orthorhombic O3SnSr [Pnma]
functional: PET-OMAD-S+D3(BJ) (machine-learned potential)
unit-cell volume (Z = 4): 259.3 Å³

GaInLi3 [R3m]
functional: RPBE
unit-cell volume (hexagonal axes): 271.9 Å³
number of formula units Z: 3

Sc2Se3 [Fddd]
functional: HSE06
unit-cell volume: 1938 Å³
number of atoms in the cell: 80
volume per atom: 24.23 Å³

BaLaAgCl6 [P-6]
functional: PBEsol
unit-cell volume (9 atoms): 224.7 Å³
volume per atom: 24.97 Å³

GaAl5Sb3As3 [P3m1]
functional: PET-OMAD-S (machine-learned potential)
unit-cell volume (Z = 1): 310.9 Å³

CFe2Li2S [P4mm]
functional: MACE-MPA-0 (machine-learned potential)
unit-cell volume: 75.17 Å³
number of atoms in the cell: 6
volume per atom: 12.53 Å³

BF4In [I-42m]
functional: PET-MAD-S 1.6 (machine-learned potential)
unit-cell volume: 207.0 Å³
number of formula units Z: 2

Ag3Cu [P4/mmm]
functional: PBEsol
unit-cell volume: 61.36 Å³
number of atoms in the cell: 4
volume per atom: 15.34 Å³

S5Sn3Te [P31m]
functional: vdW-DF-cx
unit-cell volume: 223.2 Å³
number of atoms in the cell: 9

AsCdInTe [R3m]
functional: PBEsol
unit-cell volume (hexagonal axes): 373.1 Å³
number of atoms in the cell: 12

Rb2HfCl4Br2 [I4/m]
functional: TM
unit-cell volume (Z = 2): 528.4 Å³
volume per atom: 29.36 Å³

AgAl3 [C2/m]
functional: PBEsol
unit-cell volume (16 atoms): 259.9 Å³
volume per atom: 16.24 Å³

CsN4RbV2 [F-43m]
functional: SCAN
unit-cell volume (32 atoms): 569.3 Å³

In2CS [R3m]
functional: PBEsol
unit-cell volume (hexagonal axes, Z = 3): 247.2 Å³
volume per atom: 20.60 Å³

CrCoIrPdPtZn3 [P4/nmm]
functional: r2SCAN
unit-cell volume (Z = 2): 215.7 Å³

VNbN2 [P3m1]
functional: PBE
unit-cell volume: 47.78 Å³
number of formula units Z: 1

CdMgO2 [P4/mmm]
functional: MACE-MPA-0 (machine-learned potential)
unit-cell volume: 47.97 Å³
number of atoms in the cell: 4

Ga2InN3Zr6 [C2/m]
functional: HSEsol
unit-cell volume (24 atoms): 386.0 Å³

PW [P-6m2]
functional: PBEsol
unit-cell volume: 28.51 Å³
number of formula units Z: 1

Ge3N4 [I-43d]
functional: revTPSS
unit-cell volume: 325.6 Å³
number of formula units Z: 4

BNaO2 [R-3c]
functional: MACE-MPA-0 (a learned potential that was trained on PBE), at its own relaxed structure and not DFT's
unit-cell volume (hexagonal axes): 828.7 Å³
number of formula units Z: 18

cubic F2Hg
functional: r²SCAN+rVV10
unit-cell volume: 168.2 Å³
number of atoms in the cell: 12

Sc3SnTe2 [Immm]
functional: r²SCAN+rVV10
unit-cell volume: 303.5 Å³
number of formula units Z: 2

MnP-type GePd
functional: PET-OMAD-S (machine-learned potential)
unit-cell volume: 126.5 Å³
number of atoms in the cell: 8
volume per atom: 15.81 Å³

Ba4NiPt [P2/m]
functional: PBEsol
unit-cell volume: 246.7 Å³
number of atoms in the cell: 6
volume per atom: 41.11 Å³

CrNi2Te3 [P3m1]
functional: r²SCAN+rVV10
unit-cell volume (6 atoms): 131.9 Å³
volume per atom: 21.99 Å³

Rb2SnHg2Te4 [C2/m]
functional: MS0
unit-cell volume (Z = 2): 658.3 Å³

CdInIrRh [F-43m]
functional: OFR2
unit-cell volume (Z = 4): 260.0 Å³

AgS8Ta4 [P6_3/mmc]
functional: r2SCAN
unit-cell volume: 519.0 Å³
number of atoms in the cell: 26
volume per atom: 19.96 Å³

CaMg2As2 [P-3m1]
functional: r²SCAN+D4
unit-cell volume (Z = 1): 115.3 Å³

BiCaClO2 [P2_1/m]
functional: r²SCAN+rVV10
unit-cell volume (10 atoms): 194.0 Å³

Pd3TiZr2 [Imma]
functional: r2SCAN
unit-cell volume (Z = 4): 418.8 Å³